crystal, space group, theory, result
HfNbWC3, P3m1, r²SCAN+D3(BJ), volume of the unit cell (Z = 1) 67.04 Å³
LaSnO, P4/nmm, MS2, unit cell volume 137.1 Å³; number of formula units Z 2
Hg3Zn3SeTe5, P3m1, DFT-r2SCAN, volume of the unit cell (Z = 1) 371.6 Å³; volume per atom 30.97 Å³
Sn2TiTaO6, Pmm2, DFT (LDA), unit cell volume (10 atoms) 123.9 Å³
LaCoAgSi2, F222, DFT-PBEsol, cell volume (20 atoms) 347.7 Å³
Hf6FeAl2, P-62m, DFT-r2SCAN, conventional cell volume 175.3 Å³; number of formula units Z 1
PdSi15B8P8, C2, DFT-r2SCAN, cell volume V 976.6 Å³; number of formula units Z 2
IrSn3S, C2/c, DFT-r2SCAN, unit cell volume 953.6 Å³; number of formula units Z 8
CsLi2TeI, I4mm, r²SCAN-L, cell volume V 331.7 Å³; number of atoms in the cell 10
BeCd3S4, I-42m, PET-OMAD-S (machine-learned potential), volume of the conventional unit cell (16 atoms) 344.2 Å³
LiFe2TcO6, P1, r²SCAN+U, volume of the conventional unit cell 102.2 Å³; number of atoms in the cell 10; volume per atom 10.22 Å³
SrZrO2Te, P4mm, DFT (LDA), conventional cell volume 101.5 Å³; number of atoms in the cell 5; volume per atom 20.30 Å³
NbMoTe4, P-6m2, rev-vdW-DF2, unit cell volume 155.4 Å³; number of atoms in the cell 6; volume per atom 25.89 Å³
Sr3ZnON2, P4/mmm, DFT-r2SCAN, unit-cell volume (Z = 1) 128.9 Å³; volume per atom 18.42 Å³
scheelite-type CaMoO4, I41/a, vdW-DF-C09, unit cell volume (Z = 4) 304.1 Å³
NaAsSe2, Cm, DFT-PBEsol, cell volume (Z = 2) 193.9 Å³; volume per atom 24.24 Å³
TiPtCoCu, Pmmm, MACE-MPA-0 (machine-learned potential), unit cell volume (4 atoms) 53.08 Å³; volume per atom 13.27 Å³
Sc4PtPd2Zn, R-3m, HISS+SOC, "unit cell volume (hexagonal axes, 24 atoms) 433.7 Å³"
Zr2NbB6, R-3m, DFT-PBE, "cell volume (hexagonal axes, Z = 3) 267.5 Å³"
C15H10O2, P-1, PET-OMat-S+D3(BJ) (machine-learned potential), unit cell volume 489.1 Å³; number of formula units Z 2
SnZn5S6, P3m1, DFT-PBEsol, unit-cell volume 250.2 Å³; number of atoms in the cell 12; volume per atom 20.85 Å³
NaAg2SbS4, I-42m, WC, cell volume 400.9 Å³; number of atoms in the cell 16
Sn2CN4, Aea2, PET-OMAD-S (machine-learned potential), cell volume V 534.1 Å³; number of atoms in the cell 28
CaAg2TeSe4, Imma, PET-OMAD-S (machine-learned potential), unit-cell volume (32 atoms) 729.6 Å³; volume per atom 22.80 Å³
Ge3Si5, Amm2, GFN1-xTB (tight binding), unit cell volume 365.0 Å³; number of formula units Z 2
Mg2ScPt3, P4/mmm, DFT-r2SCAN, unit cell volume 97.61 Å³; number of atoms in the cell 6; volume per atom 16.27 Å³
double perovskite Ba2ScSbO6, -, DFT-r2SCAN, unit-cell volume (Z = 4) 555.6 Å³
Mg11Zn4InS16, I-42m, DFT-r2SCAN, volume of the unit cell (Z = 2) 1428 Å³
Na2Ir2O7, I41md, DFT-r2SCAN, cell volume V 521.4 Å³; number of atoms in the cell 44; volume per atom 11.85 Å³
MnCu5Be2, P4/mmm, DFT-r2SCAN, volume of the unit cell 87.76 Å³; number of atoms in the cell 8
Ga4TeSe2S, Cm, rVV10, cell volume V 420.9 Å³; number of formula units Z 2; volume per atom 26.30 Å³
RbBr3, I4/mmm, DFT-PBEsol, volume of the conventional unit cell (8 atoms) 255.1 Å³